Simulation summary

ZrPt2S2Te4 (P3m1) was studied in rVV10, where its elastic stiffness c33 equals 44.20 GPa, its elastic stiffness c44 equals 22.28 GPa and its polycrystalline Poisson's ratio ν (Hill average) equals 0.257.